Computed values

crystal  symmetry  system  theory  remark  result  experiment
FeCo(110)/MoO<sub>3</sub>(100) interface  -  -  r²SCAN+rVV10  this method failed a lab check: work of separation  work of separation 1.75 J/m^2  -
monoclinic Sr<sub>2</sub>V<sub>3</sub>O<sub>9</sub>  Cc  -  r²SCAN+U  -  wavenumber of the softest optical phonon 36 1/cm  -
orthorhombic Nb<sub>5</sub>Sn  Cmmm  -  BEEF-vdW  -  computed energy band gap 0.00 eV  -
Pd2RuTe6  Pnnm  -  r²SCAN+rVV10  -  minimum Ru–Te interatomic distance 2.63 Å; minimum Pd–Te interatomic distance 2.66 Å  -
monoclinic NaAg<sub>2</sub>TcCl<sub>8</sub>  P2/m  -  r²SCAN+rVV10  -  minimum Tc–Cl interatomic distance 2.35 Å; minimum Ag–Cl interatomic distance 2.50 Å; minimum Na–Cl interatomic distance 2.73 Å  -
tetragonal AgBiMo<sub>2</sub>O<sub>8</sub>  I-4  -  r²SCAN shifted to the HSE06 gap  -  refractive index for 589 nm light polarised normal to the c axis 2.48; n (E ∥ c, λ = 589 nm) 2.35  -
rhombohedral LaMo<sub>6</sub>Te<sub>8</sub>  R-3  -  DFT-r2SCAN  -  computed energy band gap 0.00 eV  -
orthorhombic NbNiAs  Pnma  -  DFT-PBEsol  -  magnetization M 0.00 μ_B/atom  -
tetragonal Zn<sub>2</sub>TiO<sub>4</sub>  P4<sub>3</sub>22  Ti-site Al  r²SCAN with HSE06 band edges  -  (+/0) charge transition level below the CBM 3.77 eV; (0/-) charge transition level above the VBM 1.02 eV; (0/-) charge transition level below the CBM 3.14 eV  -
orthorhombic As<sub>2</sub>SO<sub>6</sub>  P2<sub>1</sub>2<sub>1</sub>2  n-type carriers  HSE06+SOC  -  300 K Seebeck coefficient when doped to 1e+18 carriers per cubic centimeter -631 μV K⁻¹; 300 K Seebeck coefficient when doped to 1e+19 carriers per cubic centimeter -435 μV K⁻¹; 300 K Seebeck coefficient when doped to 1e+20 carriers per cubic centimeter -251 μV K⁻¹; 300 K Seebeck coefficient when doped to 1e+21 carriers per cubic centimeter -106 μV K⁻¹  -
hexagonal Ti<sub>6</sub>CoSn<sub>2</sub>  P-62m  -  DFT-r2SCAN  -  second-order elastic constant C<sub>11</sub> 195 GPa; second-order elastic constant C<sub>12</sub> 87.3 GPa; second-order elastic constant C<sub>13</sub> 77.6 GPa; second-order elastic constant C<sub>33</sub> 192 GPa; second-order elastic constant C<sub>44</sub> 78.8 GPa  -
BaSrCaAs2  Cmc21  -  DFT-HSE06  -  computed min. direct gap 1.891 eV  -
MnTcF6  P2/c  -  r²SCAN+U  -  shear elastic modulus 21 GPa; tensile modulus 48 GPa  -
tetragonal MgGaRhO<sub>4</sub>  P4<sub>1</sub>22  at T = 300 K  DFT-r2SCAN  -  phonon frequency below which 50% of the heat is carried for a grain size of 100 nm 95 1/cm; phonon frequency below which 90% of the heat is carried for a grain size of 100 nm 182 1/cm  -
tetragonal CaFe<sub>2</sub>Si<sub>2</sub>  I4/mmm  (001)-oriented surface, a half layer of Ca termination above Si  DFT-r2SCAN  -  outward relaxation of surface Ca atoms relative to the slab center -0.15 Å  -
triclinic RbGe<sub>2</sub>SbCl<sub>8</sub>  P-1  -  r²SCAN+rVV10  -  number of 4p electrons per rubidium atom in filled states 6.0; occupied Rb 4p band center relative to the valence band maximum -9.62 eV; number of 4s electrons per germanium atom in filled states 1.9; occupied Ge 4s band center relative to the valence band maximum -5.76 eV; number of 4p electrons per germanium atom in filled states 1.6; number of 5s electrons per antimony atom in filled states 1.9  -
monoclinic ZnSnO<sub>2</sub>  C2/m  -  r²SCAN+SOC  -  valence-band spin-splitting energy 0.00 meV; α (VB spin splitting) 0.00 eV Å; CB spin splitting 0.00 meV; spin-splitting coefficient α<sub>CB</sub> 0.00 eV Å  -
stillwellite-type SrBPO<sub>5</sub>  -  -  DFT-r2SCAN  -  largest thickness-shear coupling k² 1.3 %; maximum e<sub>31</sub>,f of a clamped film 0.32 C m⁻²; maximum energy harvesting figure of merit 1.5 GPa  -
MgZnO2  I-42d  under +0.75% of biaxial strain in the (001) plane  DD-RSH-CAM  -  computed largest gap near E<sub>F</sub> 5.310 eV; computed ε(lowest unoccupied) − ε(highest occupied) 5.310 eV  Mg0.5Zn0.5O (alloy): band gap = 4.5 eV (film)
BiCu2O4  I41/a  -  DFT-r2SCAN  -  magnetization M 0.00 μ_B/atom  -
monoclinic GeVMoO<sub>6</sub>  Pc  -  r²SCAN+U and HSE06  -  largest thickness-shear coupling k² 2.7 %; maximum e<sub>31</sub>,f of a clamped film 0.64 C m⁻²; maximum energy harvesting figure of merit 1.7 GPa  -
orthorhombic Tl<sub>2</sub>Ra<sub>2</sub>Ca<sub>2</sub>Cu<sub>3</sub>O<sub>10</sub>  Imm2  -  r²SCAN+U  Two compounds that might be among its lowest competing phases, Tl7Ra8Ca8Cu12O39 (structure by analogy, space group I4/mmm, with 74 atoms in its primitive cell) and Tl5Ra6Ca6Cu9O29 (structure by analogy, space group P4/mmm, with 55 atoms in its primitive cell), went uncalculated, so the energy above the hull may be too low  energy above the convex hull 16 meV/atom  -
orthorhombic La<sub>2</sub>CuSi  Amm2  -  DFT-r2SCAN  -  compression modulus 52 GPa  -
Cs3Pb2CeSe6  C2/m  -  r²SCAN+rVV10  -  Pb 6s partial density of states at the Fermi level per eV per Pb atom 0.53; Pb 6p partial density of states at the Fermi level per eV per Pb atom 0.020; Ce 5d partial density of states at the Fermi level per eV per Ce atom 0.19; Ce 4f partial density of states at the Fermi level per eV per Ce atom 0.85; Se 4p partial density of states at the Fermi level per eV per Se atom 0.72  -